{"formula": "BaBi₂O₆", "sg": "P3̄1m, No. 162", "xc": "DFT-r2SCAN", "electronic dielectric constant": 3.97, "ionic part of the relative permittivity": 7.47, "refractive index": 1.99, "n_max − n_min": 0.289, "sub-bandgap reflectance": 0.110, "electronic polarizability αe [Å³ per formula unit]": 18.7}
{"formula": "NiGeF₆", "sg": "P3̄1c, No. 163", "xc": "r²SCAN+U and HSE06", "electronic dielectric constant": 2.27, "ionic part of the relative permittivity": 2.91, "refractive index": 1.51, "n_max − n_min": 0.017, "sub-bandgap reflectance": 0.041, "electronic polarizability αe [Å³ per formula unit]": 6.29}
{"formula": "BaNiIrO₆", "sg": "P312, No. 149", "xc": "r²SCAN+U and HSE06", "electronic dielectric constant": 6.66, "ionic part of the relative permittivity": 7.47, "refractive index": 2.58, "n_max − n_min": 0.887, "sub-bandgap reflectance": 0.195, "electronic polarizability αe [Å³ per formula unit]": 19.9}
{"formula": "Ca₃V₂O₇", "sg": "Cm, No. 8", "xc": "DFT-HSE06", "electronic dielectric constant": 4.90, "refractive index": 2.21, "n_max − n_min": 0.020, "sub-bandgap reflectance": 0.143, "electronic polarizability αe [Å³ per formula unit]": 18.7}
{"formula": "MnTiTaO6", "sg": "P42nm", "xc": "r²SCAN+U and HSE06", "remark": "has imaginary modes", "electronic dielectric constant": 5.48, "refractive index": 2.34, "n_max − n_min": 0.287, "sub-bandgap reflectance": 0.161, "electronic polarizability αe [Å³ per formula unit]": 14.1, "ωLO,max [cm⁻¹]": 791}
{"formula": "MnFeV₄O₁₂", "sg": "C2, No. 5", "xc": "r²SCAN+U and HSE06", "electronic dielectric constant": 4.20, "ionic part of the relative permittivity": 4.65, "refractive index": 2.05, "n_max − n_min": 0.036, "sub-bandgap reflectance": 0.118, "electronic polarizability αe [Å³ per formula unit]": 30.7}
{"formula": "beta-Zn₂V₂O₇", "xc": "DFT-HSE06", "electronic dielectric constant": 4.35, "refractive index": 2.09, "n_max − n_min": 0.065, "sub-bandgap reflectance": 0.124, "electronic polarizability αe [Å³ per formula unit]": 16.8}
{"formula": "SnIr₂S₅", "sg": "P2/m, No. 10", "xc": "DFT-HSE06", "electronic dielectric constant": 9.09, "refractive index": 3.02, "n_max − n_min": 0.427, "sub-bandgap reflectance": 0.252, "electronic polarizability αe [Å³ per formula unit]": 27.0}
{"formula": "Ba₆Te₃Se₂S", "sg": "C2/m, No. 12", "xc": "r²SCAN and r²SCAN+rVV10", "electronic dielectric constant": 5.09, "ionic part of the relative permittivity": 6.85, "refractive index": 2.26, "n_max − n_min": 0.007, "sub-bandgap reflectance": 0.149, "electronic polarizability αe [Å³ per formula unit]": 64.2}
{"formula": "CdVO3", "sg": "Pnma", "xc": "DFT-HSE06", "electronic dielectric constant": 4.03, "refractive index": 2.01, "n_max − n_min": 0.032, "sub-bandgap reflectance": 0.112, "electronic polarizability αe [Å³ per formula unit]": 8.05}
{"formula": "BaTe₂", "sg": "I4/mcm, No. 140", "xc": "r²SCAN and r²SCAN+rVV10", "electronic dielectric constant": 7.51, "ionic part of the relative permittivity": 3.50, "refractive index": 2.74, "n_max − n_min": 0.565, "sub-bandgap reflectance": 0.216, "electronic polarizability αe [Å³ per formula unit]": 18.9}
{"formula": "half-Heusler ScPdSb", "xc": "DFT-r2SCAN", "electronic dielectric constant": 16.2, "ionic part of the relative permittivity": 3.15, "refractive index": 4.03, "n_max − n_min": 0.000, "sub-bandgap reflectance": 0.363, "electronic polarizability αe [Å³ per formula unit]": 12.7}